Computed values

[r2SCAN with the coupling to phonons] Al3B [R-3m], spin-orbit: if heavy: r2SCAN electronic specific heat coefficient γ, including any spin-orbit correction = 3.19 mJ/(mol K²)